Computed values

When M-type hexaferrite strontium ferrite is calculated with PBE0, the spin moment of Fe is 4.00 μB and the spin moment of O is 0.39 μB.

We ran rVV10 on cementite (iron carbide) and found that its spin moment of Fe is 1.83 μB.